DFT results

compound; symmetry; theory; result
SbNbO4; Cmmm; PBEsol; cell volume (Z = 2) 159.7 Å³
TiNbCu2; P4/nmm; r2SCAN; unit cell volume (8 atoms) 116.5 Å³